DFT results

Ba4Ti3O10 (Cmce, #64)
functional: MACE-MPA-0 (machine-learned potential)
unit-cell volume: 975.1 Å³
number of formula units Z: 4

W3Mo (Cmmm)
functional: r2SCAN
unit-cell volume: 126.8 Å³
number of formula units Z: 2